With r2SCAN+rVV10, we obtain for the Fd-3m HfMo2(100)/Pnma Ni2Ge(100) interface a work of interfacial separation of 4.32 J m-2, a minimum distance across the interface d_min of 2.56 Å and a work function of HfMo2 minus that of Ni2Ge of -0.99 eV. Calculations on the (101) surface of SrGa2As2 (space group No. 10) (Sr-terminated, with Ga beneath, from the bulk band edges) with r2SCAN yield a CBM depth below vacuum of 2.3 eV. Calculations on CaSn(PO4)2 (space group C2/m) with r2SCAN yield a vibrational frequency with the highest IR intensity of 937 cm-1, an IR intensity of the most intense mode of 2364 km/mol, an IR intensity summed over all modes of 8704 km/mol and a highest infrared-active longitudinal optical mode frequency of 1233 cm-1. With r2SCAN, we obtain for Sr3Al2O6 (space group No. 139) an energy separation between the two highest valence bands of 0.07 eV. With r2SCAN+U+rVV10, we obtain for LiFe3O2Cl6 (space group No. 164) an E_form of -1.3 eV per atom. With HSE06, we obtain for 2-MnP4 (-1% (010) biaxial strain) a lowest zone-center optical phonon frequency (negative if imaginary) of 175.7 cm-1. With HSE06 + spin-orbit coupling, we obtain for hole carriers in SrHf(AsO4)2 (space group No. 12) a thermoelectric power (TEP) at 900 K with doping of 1e+18 per cubic centimetre of 825 uV/K, a thermoelectric power (TEP) at 900 K with doping of 1e+19 per cubic centimetre of 627 uV/K, a thermoelectric power (TEP) at 900 K with doping of 1e+20 per cubic centimetre of 428 uV/K and a thermoelectric power (TEP) at 900 K with doping of 1e+21 per cubic centimetre of 228 uV/K. Calculations on YCu2GaAl (space group No. 44) with r2SCAN yield a principal component of the electric field gradient at the aluminum site of -0.70 ×10²¹ V/m², a (V_xx − V_yy)/V_zz at the Al site of 0.80, an Al NQCC (absolute value) of 2.48 MHz and a highest ν_NQR(Al) of 0.677 MHz. With r2SCAN with HSE06 band edges, we obtain for La at the Sr position in Sr2TiO(PO4)2 (space group No. 9) (Wyckoff position 4a (0, 0.38, 0.5)) (remark: further charges may be stable) a ZPL for capture of a valence-band hole (initial charge state 0) of 3.49 eV, a Franck–Condon relaxation energy on hole trapping by the 0 charge state of 0.90 eV, an avg. phonon energy (h⁺ capture at q = 0) of 92 meV, a lower limit of the Huang-Rhys parameter for hole capture at q = 0 of 9.8, a ΔE_b (classical, nonradiative hole capture, q = 0) of 1.86 eV and a free-to-bound emission peak (radiative hole capture, initial q = 0) of 2.59 eV. With PBEsol+DMFT, we obtain for CaPd2SiP (space group No. 107) a max. long-lived d moment (PM state) of 0.006 Bohr magnetons, a maximum short-time (τ = 0) d-shell moment of 0.703 Bohr magnetons and a m*/m_band of 1.015. With r2SCAN, we obtain for BaCuScS3 (space group No. 63) a Frohlich mass (hole) of 0.82 m_0 and a m_e* (Fröhlich model) of 0.76 m_0. Calculations on CrThS3 (space group No. 62) with r2SCAN yield a per-axis rms displacement of Cr atoms from equilibrium at 0 K of 0.050 Å, a per-axis rms displacement of Th atoms from equilibrium at 0 K of 0.032 Å and a per-axis rms displacement of S atoms from equilibrium at 0 K of 0.051 Å.